With r²SCAN+rVV10, we obtain for CmBr3·6H2O (space group #13) a Cm 6d orbital occupancy per atom of 1.2, a centroid of the occupied Cm 6d PDOS (VBM set to zero) of -3.13 eV, a Cm 5f orbital occupancy per atom of 7.1, a centroid of the occupied Cm 5f PDOS (VBM set to zero) of -0.71 eV, an O 2p electron count per atom (filled states) of 4.9 and a mean energy of the filled oxygen 2p states measured from the valence band edge of -4.30 eV.

With DFT-r2SCAN, we obtain for AgIn(SeO3)2 (space group Pnma) a Se 4p electron count per atom (filled states) of 2.1, a mean energy of the filled selenium 4p states measured from the valence band edge of -5.05 eV, an O 2p electron count per atom (filled states) of 4.9 and a mean energy of the filled oxygen 2p states measured from the valence band edge of -2.96 eV.

Calculations on Sr3Cu4Si4 (space group #71) with DFT-r2SCAN yield a Cu 3d electron count per atom (filled states) of 9.7, an occupied Cu 3d band centre relative to E_F of -3.29 eV, a Si 3p electron count per atom (filled states) of 3.6 and an occupied Si 3p band centre relative to E_F of -2.42 eV.

With DFT-r2SCAN, we obtain for MgAg3Au4 (space group #139) an Ag 4d electron count per atom (filled states) of 9.9, an occupied Ag 4d band centre relative to E_F of -4.77 eV, an Au 5d electron count per atom (filled states) of 9.8 and an occupied Au 5d band centre relative to E_F of -4.56 eV.

With DFT-r2SCAN, we obtain for LiNi4Cd (space group #216) a Ni 3d electron count per atom (filled states) of 8.9, an occupied Ni 3d band centre relative to E_F of -1.79 eV, a Cd 4d electron count per atom (filled states) of 10 and an occupied Cd 4d band centre relative to E_F of -8.89 eV.

Calculations on ScFe2Pd8 (space group C2/m) with DFT-r2SCAN yield a Sc 3d electron count per atom (filled states) of 1.7, an occupied Sc 3d band centre relative to E_F of -2.82 eV, a Fe 3d electron count per atom (filled states) of 6.4, an occupied Fe 3d band centre relative to E_F of -3.91 eV, a Pd 4d electron count per atom (filled states) of 9.3 and an occupied Pd 4d band centre relative to E_F of -3.00 eV.

Calculations on BaIr2Ga3 (space group #63) with DFT-r2SCAN yield a Ba 5p electron count per atom (filled states) of 5.9, an occupied Ba 5p band centre relative to E_F of -13.69 eV, an Ir 5d electron count per atom (filled states) of 8.1, an occupied Ir 5d band centre relative to E_F of -2.80 eV, a Ga 4s electron count per atom (filled states) of 1.2 and an occupied Ga 4s band centre relative to E_F of -7.09 eV.

Calculations on HfCoRhIn (space group #216) with DFT-r2SCAN yield an In 5s electron count per atom (filled states) of 1.1, an occupied In 5s band centre relative to E_F of -6.82 eV, an In 5p electron count per atom (filled states) of 2.5 and an occupied In 5p band centre relative to E_F of -3.32 eV.

Calculations on RaSrP6 (space group #8) with DFT-r2SCAN yield a P 3p electron count per atom (filled states) of 3.8 and a mean energy of the filled phosphorus 3p states measured from the valence band edge of -4.18 eV.

Calculations on K4CaBr6 (space group #167) with r²SCAN+rVV10 yield a K 3p electron count per atom (filled states) of 6.0, a mean energy of the filled potassium 3p states measured from the valence band edge of -11.81 eV, a Br 4p electron count per atom (filled states) of 5.8 and a mean energy of the filled bromine 4p states measured from the valence band edge of -0.87 eV.

Calculations on CeU3O8 (space group Cmmm) with r²SCAN+U yield a Ce 5d electron count per atom (filled states) of 1.2, an occupied Ce 5d band centre relative to E_F of -5.18 eV, a Ce 4f electron count per atom (filled states) of 1.1, an occupied Ce 4f band centre relative to E_F of -0.85 eV, a U 6d electron count per atom (filled states) of 1.4 and an occupied U 6d band centre relative to E_F of -5.60 eV.

Calculations on Pd3Au4Al4 (space group #71) with DFT-r2SCAN yield a Pd 4d electron count per atom (filled states) of 9.4, an occupied Pd 4d band centre relative to E_F of -3.41 eV, an Au 5d electron count per atom (filled states) of 9.6, an occupied Au 5d band centre relative to E_F of -5.15 eV, an Al 3p electron count per atom (filled states) of 2.3 and an occupied Al 3p band centre relative to E_F of -4.15 eV.

Calculations on K3Tm(PO4)2 (space group #11) with DFT-r2SCAN yield an O 2p electron count per atom (filled states) of 5.1 and a mean energy of the filled oxygen 2p states measured from the valence band edge of -2.41 eV.

Calculations on ZrCu2Al2 (space group #129) with DFT-r2SCAN yield a Zr 4d electron count per atom (filled states) of 3.1, an occupied Zr 4d band centre relative to E_F of -1.78 eV, a Cu 3d electron count per atom (filled states) of 9.7, an occupied Cu 3d band centre relative to E_F of -3.72 eV, an Al 3p electron count per atom (filled states) of 2.6 and an occupied Al 3p band centre relative to E_F of -3.08 eV.

Calculations on CsPuO4 (space group P21/c) with r²SCAN+U yield an O 2p electron count per atom (filled states) of 4.4 and a mean energy of the filled oxygen 2p states measured from the valence band edge of -2.14 eV.

Calculations on NiPdCu2 (space group P4/mmm) with DFT-r2SCAN yield a Ni 3d electron count per atom (filled states) of 8.9, an occupied Ni 3d band centre relative to E_F of -1.53 eV, a Pd 4d electron count per atom (filled states) of 9.5, an occupied Pd 4d band centre relative to E_F of -3.23 eV, a Cu 3d electron count per atom (filled states) of 9.8 and an occupied Cu 3d band centre relative to E_F of -2.67 eV.

With DFT-r2SCAN, we obtain for Ti4AuInN2 (space group P-6m2) an In 5p electron count per atom (filled states) of 2.3, an occupied In 5p band centre relative to E_F of -3.30 eV, a N 2p electron count per atom (filled states) of 4.1 and an occupied N 2p band centre relative to E_F of -5.65 eV.

Calculations on K2Au3 (space group #71) with DFT-r2SCAN yield a K 3p electron count per atom (filled states) of 6.0, an occupied K 3p band centre relative to E_F of -15.04 eV, an Au 5d electron count per atom (filled states) of 9.8 and an occupied Au 5d band centre relative to E_F of -4.07 eV.

Calculations on MnFe3Ga (space group #11) with DFT-r2SCAN yield a Mn 3d electron count per atom (filled states) of 5.7, an occupied Mn 3d band centre relative to E_F of -2.19 eV, a Fe 3d electron count per atom (filled states) of 6.8, an occupied Fe 3d band centre relative to E_F of -2.51 eV, a Ga 4s electron count per atom (filled states) of 1.3 and an occupied Ga 4s band centre relative to E_F of -7.48 eV.

With r²SCAN+U, we obtain for BiMn6O8(PO4) (space group #216) a P 3p electron count per atom (filled states) of 1.1, an occupied P 3p band centre relative to E_F of -7.56 eV, an O 2p electron count per atom (filled states) of 5.1 and an occupied O 2p band centre relative to E_F of -4.60 eV.

With DFT-r2SCAN, we obtain for AgCrTiS4 (space group #24) an Ag 4d electron count per atom (filled states) of 9.7, a mean energy of the filled silver 4d states measured from the valence band edge of -3.80 eV, a Cr 3d electron count per atom (filled states) of 4.7, a mean energy of the filled chromium 3d states measured from the valence band edge of -2.48 eV, a Ti 3d electron count per atom (filled states) of 2.5 and a mean energy of the filled titanium 3d states measured from the valence band edge of -3.37 eV.

Calculations on mercury polonide (HgPo) (space group #225) with r²SCAN+rVV10 yield a Hg 5d electron count per atom (filled states) of 9.9, an occupied Hg 5d band centre relative to E_F of -7.14 eV, a Po 6p electron count per atom (filled states) of 4.6 and an occupied Po 6p band centre relative to E_F of -2.49 eV.

With DFT-r2SCAN, we obtain for Ti6CO2N3 (space group C2/m) a Ti 3d electron count per atom (filled states) of 2.5, an occupied Ti 3d band centre relative to E_F of -3.82 eV, a C 2p electron count per atom (filled states) of 3.4, an occupied C 2p band centre relative to E_F of -4.17 eV, an O 2p electron count per atom (filled states) of 5.0 and an occupied O 2p band centre relative to E_F of -6.90 eV.

With DFT-r2SCAN, we obtain for Cr2VS4 (space group #12) a Cr 3d electron count per atom (filled states) of 4.8, a mean energy of the filled chromium 3d states measured from the valence band edge of -2.90 eV, a V 3d electron count per atom (filled states) of 3.8, a mean energy of the filled vanadium 3d states measured from the valence band edge of -1.63 eV, a S 3p electron count per atom (filled states) of 4.7 and a mean energy of the filled sulfur 3p states measured from the valence band edge of -3.98 eV.